{"compound": "Ba2CoMnAl2F14", "space_group": "C2/c", "method": "r²SCAN+U", "electron density of states mass [m_e]": 25, "effective density of conduction states at 300 K [per cm³]": 3.2e+21, "distance to the next conduction band of its spin [eV]": 0.00, "distance to the conduction bottom of the other spin [eV]": 1.62, "hole density of states mass [m_e]": 17, "effective density of valence states at 300 K [per cm³]": 1.8e+21}
{"compound": "RaLaCo2O5", "space_group": "C2/m", "method": "r²SCAN+U", "electron density of states mass [m_e]": 1.8, "effective density of conduction states at 300 K [per cm³]": 6e+19, "distance to the next conduction band of its spin [eV]": 0.05, "distance to the conduction bottom of the other spin [eV]": 1.17, "hole mass [m_e]": 6.0, "hole density of states mass [m_e]": 5.4}
{"compound": "KVO2(SeO4)·H2O", "space_group": "P2_1/c", "method": "r²SCAN", "electron density of states mass [m_e]": 4.7, "effective density of conduction states at 300 K [per cm³]": 2.5e+20, "distance to the next conduction band [eV]": 0.00, "hole mass [m_e]": 15, "hole density of states mass [m_e]": 14, "effective density of valence states at 300 K [per cm³]": 1.3e+21}
{"compound": "C8H18Cu3N12O6S2", "space_group": "P-1", "method": "r²SCAN+rVV10", "electron density of states mass [m_e]": 10, "effective density of conduction states at 300 K [per cm³]": 8.3e+20, "distance to the next conduction band of its spin [eV]": 0.12, "distance to the conduction bottom of the other spin [eV]": 2.61, "hole mass [m_e]": 8.0, "hole density of states mass [m_e]": 3.8}
{"compound": "ordered Rb0.5Na0.5O2", "space_group": "P-1", "method": "r²SCAN", "electron density of states mass [m_e]": 4.1, "effective density of conduction states at 300 K [per cm³]": 2.1e+20, "distance to the next conduction band of its spin [eV]": 0.06, "distance to the conduction bottom of the other spin [eV]": 3.84, "hole mass [m_e]": 15, "hole density of states mass [m_e]": 13}
{"compound": "La2AuInSe5 (lanthanum gold indium selenide)", "space_group": "Cmc2_1", "method": "r²SCAN+rVV10", "electron density of states mass [m_e]": 0.30, "effective density of conduction states at 300 K [per cm³]": 4.1e+18, "distance to the next conduction band [eV]": 0.36, "hole mass [m_e]": 0.92, "hole density of states mass [m_e]": 1.3, "effective density of valence states at 300 K [per cm³]": 3.7e+19}
{"compound": "LiCe2Ag3S6 (lithium cerium silver sulfide)", "space_group": "C2/m", "method": "r²SCAN", "electron density of states mass [m_e]": 37, "effective density of conduction states at 300 K [per cm³]": 5.6e+21, "distance to the next conduction band [eV]": 0.00, "hole mass [m_e]": 0.95, "hole density of states mass [m_e]": 2.5, "effective density of valence states at 300 K [per cm³]": 1e+20}
{"compound": "TlIn2NpBr6 (thallium indium neptunium bromide)", "space_group": "R3", "method": "r²SCAN+rVV10", "electron density of states mass [m_e]": 13, "effective density of conduction states at 300 K [per cm³]": 1.2e+21, "distance to the next conduction band of its spin [eV]": 0.06, "distance to the conduction bottom of the other spin [eV]": 0.33, "hole mass [m_e]": 39, "hole density of states mass [m_e]": 10}
{"compound": "Nb3O5", "space_group": "Cc", "method": "r²SCAN", "electron density of states mass [m_e]": 3.3, "effective density of conduction states at 300 K [per cm³]": 1.5e+20, "distance to the next conduction band of its spin [eV]": 0.12, "hole mass [m_e]": 4.0, "hole density of states mass [m_e]": 5.9, "effective density of valence states at 300 K [per cm³]": 3.6e+20}
{"compound": "Zn3AsP", "space_group": "P2_1/m", "method": "r²SCAN", "electron density of states mass [m_e]": 0.28, "effective density of conduction states at 300 K [per cm³]": 3.6e+18, "distance to the next conduction band [eV]": 0.48, "hole mass [m_e]": 0.27, "hole density of states mass [m_e]": 0.69, "effective density of valence states at 300 K [per cm³]": 1.4e+19}
{"compound": "Cs2PbBrCl3", "space_group": "I4mm", "method": "r²SCAN+rVV10", "electron density of states mass [m_e]": 0.87, "effective density of conduction states at 300 K [per cm³]": 2e+19, "distance to the next conduction band [eV]": 0.00, "hole mass [m_e]": 0.38, "hole density of states mass [m_e]": 1.1, "effective density of valence states at 300 K [per cm³]": 2.9e+19}
{"compound": "Cr2F7", "space_group": "Imma", "method": "r²SCAN+U", "electron density of states mass [m_e]": 32, "effective density of conduction states at 300 K [per cm³]": 4.5e+21, "distance to the next conduction band of its spin [eV]": 0.00, "hole density of states mass [m_e]": 26, "effective density of valence states at 300 K [per cm³]": 3.3e+21, "distance to the next valence band of its spin [eV]": 0.04}
{"compound": "C14H10N6", "space_group": "P-1", "method": "r²SCAN+rVV10", "electron density of states mass [m_e]": 10, "effective density of conduction states at 300 K [per cm³]": 8.2e+20, "distance to the next conduction band [eV]": 0.00, "hole mass [m_e]": 4.5, "hole density of states mass [m_e]": 8.3, "effective density of valence states at 300 K [per cm³]": 6e+20}
{"compound": "beta-HgB4O7", "method": "r²SCAN", "electron density of states mass [m_e]": 0.72, "effective density of conduction states at 300 K [per cm³]": 1.5e+19, "distance to the next conduction band [eV]": 0.40, "hole mass [m_e]": 3.7, "hole density of states mass [m_e]": 7.6, "effective density of valence states at 300 K [per cm³]": 5.3e+20}
{"compound": "SrCO3", "space_group": "P21/m", "method": "r²SCAN", "electron density of states mass [m_e]": 2.7, "effective density of conduction states at 300 K [per cm³]": 1.1e+20, "distance to the next conduction band [eV]": 0.52, "hole mass [m_e]": 2.1, "hole density of states mass [m_e]": 2.8, "effective density of valence states at 300 K [per cm³]": 1.2e+20}
{"compound": "LuNb3(PO4)6", "space_group": "R3", "method": "r²SCAN", "electron density of states mass [m_e]": 10, "effective density of conduction states at 300 K [per cm³]": 8.2e+20, "distance to the next conduction band [eV]": 0.00, "hole mass [m_e]": 24, "hole density of states mass [m_e]": 19, "effective density of valence states at 300 K [per cm³]": 2.1e+21}